Simulation summary

Ba3SrCl8 (I4/mmm, No. 139); r²SCAN+rVV10; mean atoms-in-molecules (AIM) charge on Ba: 1.62 e; mean atoms-in-molecules (AIM) charge on Sr: 1.67 e; mean atoms-in-molecules (AIM) charge on Cl: -0.82 e